Simulation summary

ZrRuPdAl [F4̄3m] / r2SCAN meta-GGA / energy above hull 72 meV/atom / cohesive energy 5.67 eV/atom / states at Fermi level 0.66 per eV per atom / unenhanced Sommerfeld coefficient 6.24 mJ/(mol K²) / density 8.50 g/cm³
Mg3Ag4Al4 [Immm] / r2SCAN meta-GGA / energy above hull 98 meV/atom / cohesive energy 2.86 eV/atom / states at Fermi level 0.26 per eV per atom / unenhanced Sommerfeld coefficient 6.8 mJ/(mol K²) / density 4.88 g/cm³
La₂Cu₂Ag₃ [C2/m] / r2SCAN meta-GGA / energy above hull 69 meV/atom / cohesive energy 3.64 eV/atom / states at Fermi level 0.58 per eV per atom / unenhanced Sommerfeld coefficient 9.66 mJ/(mol K²) / density 8.11 g/cm³
Ba4Zn4Al [P42/n] / r2SCAN meta-GGA / energy above hull 98 meV/atom / cohesive energy 2.08 eV/atom / states at Fermi level 0.87 per eV per atom / unenhanced Sommerfeld coefficient 18.45 mJ/(mol K²) / density 4.63 g/cm³
Sc₅Pt₂Te₂ [Cmce] / r2SCAN meta-GGA / energy above hull 0.0 meV/atom / cohesive energy 5.26 eV/atom / states at Fermi level 0.61 per eV per atom / unenhanced Sommerfeld coefficient 12.96 mJ/(mol K²) / density 7.14 g/cm³ / formation energy with spin-orbit coupling -1.253 eV/atom
SmIr2P2 [P4/nmm] / r2SCAN meta-GGA (remark: 4f levels left out) / energy above hull 0.0 meV/atom / states at Fermi level 0.31 per eV per atom / unenhanced Sommerfeld coefficient 3.65 mJ/(mol K²) / density 12.13 g/cm³ / formation energy with spin-orbit coupling -1.112 eV/atom
TiPtAl [P6̄2m] / r2SCAN meta-GGA / energy above hull 21 meV/atom / cohesive energy 5.62 eV/atom / states at Fermi level 0.36 per eV per atom / unenhanced Sommerfeld coefficient 2.52 mJ/(mol K²) / density 9.41 g/cm³ / formation energy with spin-orbit coupling -0.972 eV/atom
La₃Mg₂Au₃Sn [Amm2] / r2SCAN meta-GGA / energy above hull 0.0 meV/atom / cohesive energy 4.00 eV/atom / states at Fermi level 0.54 per eV per atom / unenhanced Sommerfeld coefficient 11.52 mJ/(mol K²) / density 8.56 g/cm³ / formation energy with spin-orbit coupling -0.832 eV/atom
Ti₆BTe₂ [P6̄2m] / r2SCAN meta-GGA / energy above hull 32 meV/atom / cohesive energy 4.88 eV/atom / states at Fermi level 1.08 per eV per atom / unenhanced Sommerfeld coefficient 22.95 mJ/(mol K²) / density 6.14 g/cm³ / formation energy with spin-orbit coupling -0.555 eV/atom
AuGeBi [C2] / r2SCAN+rVV10 / energy above hull 87 meV/atom / cohesive energy 3.39 eV/atom / states at Fermi level 0.13 per eV per atom / unenhanced Sommerfeld coefficient 0.93 mJ/(mol K²) / density 10.32 g/cm³ / formation energy with spin-orbit coupling 0.101 eV/atom
Ti₄AuSnC₂ [P6̄m2] / r2SCAN meta-GGA / energy above hull 26 meV/atom / cohesive energy 5.85 eV/atom / states at Fermi level 0.66 per eV per atom / unenhanced Sommerfeld coefficient 12.40 mJ/(mol K²) / density 7.68 g/cm³ / formation energy with spin-orbit coupling -0.773 eV/atom
Ba2Cu3O2Se2 [I4/mmm] / r2SCAN meta-GGA / energy above hull 20 meV/atom / cohesive energy 4.40 eV/atom / states at Fermi level 0.24 per eV per atom / unenhanced Sommerfeld coefficient 5.13 mJ/(mol K²) / density 6.57 g/cm³